DFT results

* VO2F [Pnma]: r2SCAN+rVV10 net moment per formula unit 0.00 μB
* Ag2InSbO6 [P2/m]: r2SCAN+rVV10 net moment per formula unit 0.00 μB
* Mn2Co2Zn [R-3m]: r2SCAN net moment per formula unit 10.33 μB
* MgAl2P2 [P63/mmc]: r2SCAN+rVV10 net moment per formula unit 0.00 μB
* Na2Be2O3 [I213]: HSE06 net moment per formula unit 0.00 μB
* Ba2Ag5Al5 [Cmmm]: r2SCAN net moment per formula unit 0.00 μB
* MoBe3 [R-3m]: r2SCAN net moment per formula unit 0.00 μB
* Hg3Ga2S2Br4 [Pnnm]: r2SCAN+rVV10 net moment per formula unit 0.00 μB